DFT results

Compound  Space group  Case  Functional  ΔE for the lowest-energy site swap of two unlike atoms [eV]
MnIr2  Cm  -  r2SCAN meta-GGA  0.21
ScCo2Sb  Fm-3m  elements: metals  r2SCAN meta-GGA  3.07
SrCu2MnN2  P4/nmm  elements: metals  r2SCAN meta-GGA  2.15